Calculated properties

HSE gives NbMoB4 (No. 191) (1 + 1 superlattice) a theoretical band gap of 0.00 eV. HSE gives BaSi(PO4)2 (No. 166) a theoretical band gap of 6.50 eV. WC gives SrMg2V2O8 (No. 160) a theoretical band gap of 2.97 eV. HSEsol gives Co3CuAl3 (No. 160) (+3% uniaxial strain along [0001]) a theoretical band gap of 0.00 eV. HSE gives SrZn(OH)4·H2O (No. 2) a theoretical band gap of 5.55 eV. HSE predicts that AgZn3GaS5 (No. 1) has a theoretical band gap of 2.91 eV. r2SCAN+rVV10 predicts that Hf2SnSSe5 (P3m1) (+2% biaxial strain in the (0001) plane) has a theoretical band gap of 0.85 eV. HSE gives HfPd2Cu (No. 59) a theoretical band gap of 0.00 eV. rVV10 predicts that B2NAs (No. 160) has a theoretical band gap of 0.00 eV. r2SCAN+rVV10 predicts that KMgRuCl6 (P312) has a theoretical band gap of 0.66 eV. HISS predicts that Y2Cu4As5 (I4/mmm) (+1.6% uniaxial strain along [110], other dimensions held) has a theoretical band gap of 0.00 eV. r2SCAN+rVV10 gives NaLaNiCuAs2 (No. 156) (1 + 1 superlattice) a theoretical band gap of 0.00 eV.